First-principles data

At the MS-PBEl level, tetragonal ScNbMnFe (space group P4₂/mmc) (remark: doubtful) shows a unit cell volume of 115.7 Å³ and a number of formula units Z of 2.